DFT results

* VPd2NiGe2 in P-4m2, no. 115: DFT (PBEsol) cell volume (Z = 1) 84.84 Å³
* Cs5Ba4Ta4O16 in Cmmm, no. 65: r2SCAN+rVV10 conventional cell volume 1211 Å³, number of atoms in the cell 58
* AlB4N2P3 in R3m: rev-vdW-DF2 cell volume (hexagonal axes) 319.2 Å³, number of atoms in the cell 30
* Pb6SSe2Te3 in C2/m, no. 12: r2SCAN meta-GGA cell volume V (24 atoms) 757.0 Å³